First-principles data

DFT-PBEsol run on Nb-Rh-Co-Ga compound NbRhCoGa in F4̄3m, cubic finished: frequency of the lowest Γ-point optical mode (negative values denote imaginary frequencies) = 165.2 cm-1
r2SCAN+rVV10 run on Ca₄SbS₂ in Cmcm, orthorhombic finished: energy separation to the next valence band of the same spin = 0.00 eV
r2SCAN+U+rVV10 run on FeCrO₂F₂ in Pmm2, orthorhombic finished: E_exfol = 26.8 meV/Å², exfoliation energy E_exf = 52 meV/atom, electrostatic potential step across the monolayer = 0.31 eV, geometric thickness of one layer (without vdW radii) = 4.25 Å, interlayer spacing in the crystal = 5.57 Å
r2SCAN+rVV10 with HSE06 band edges run on WMo3S8 in P-6m2, Mo vacancy, site 2h at 1/3 2/3 0.25 finished: luminescence band width at room temperature for capture of an electron by the defect with charge -1 = 0.23 eV
DFT-r2SCAN run on BaPdWO6 in P312, (11-22) surface, ending in O over 2 O finished: outward relaxation of surface O atoms relative to the slab center = -0.38 Å
DFT-r2SCAN run on Ir2AgZn9 in P4/mmm finished: energy width ΔE of the hyperbolic window = 0.00 eV, absorptive part ε2 of the interband dielectric function averaged from 800 to 2500 nm = 50
DFT-r2SCAN run on ThRh₄B₄ (thorium rhodium boride) in P4₂/nmc, tetragonal finished: absorptive part ε2 of the interband dielectric function averaged from 800 to 2500 nm = 37
DFT-r2SCAN run on CrB-type ScGa, neutral Sc vacancy (VSc), Sc-rich growth conditions finished: E_f (unrelaxed) = 3.37 eV, ΔM_tot = -1.6 μB
DFT-PBEsol run on PbBiAsS₅ in P1̄, triclinic finished: static dielectric constant ε0 = 32
DFT (LDA) run on Ruddlesden-Popper Sr2SnO4 in I4/mmm (remark: doubtful: it includes the strain energy of another functional's geometry) finished: ΔHf = -2.7 eV per atom
DFT-r2SCAN run on K₃PdIn₃O₈ (potassium palladium indium oxide) in R3̄m, rhombohedral finished: energy separation between the two highest valence bands = 0.00 eV
r2SCAN+rVV10 run on Ca₂AsI in R3̄m, rhombohedral, calculated at 600 K finished: force from third-order IFCs as % of that from second-order IFCs at classical thermal displacements = 27, Γ_4ph as a percentage of Γ_total for heat-carrying phonons = 22, percentage of lattice thermal conductivity from wave-like tunnelling = 10
r2SCAN with HSE06 band edges run on Na₄CdU₃N₈ (sodium cadmium uranium nitride) in R3̄m, rhombohedral, N vacancy (VN), Wyck. 18h, x/a = 0.15, y/b = 0.85, z/c = 0.1, μi fixed by equilibrium with the decomposition phases finished: formation energy for EF in the middle of the band gap = 1.58 eV
DD-PBE0 run on YSc2In3N6 in P4/mmm, neutral Sc vacancy, 48-atom cell (remark: doubtful: the moment doesn't fit the electron count, so bands are partly filled on this k-mesh) finished: calculated maximum gap around the Fermi energy = 0.860 eV, calculated gap between the highest occupied and lowest unoccupied levels = 0.000 eV, net μ_spin per cell = 2 μB, largest local magnetic moment (spin contribution) = 0.252 μB
r2SCAN+rVV10 run on rhodium(001) coating on zinc oxide (101̄0) finished: interface distance d_int = 1.98 Å
PBEsol+D3(BJ) run on CdI2-type SiS₂, uniaxially strained by -1% along [112̄0] finished: frequency of the lowest Γ-point optical mode (negative values denote imaginary frequencies) = 250.9 cm-1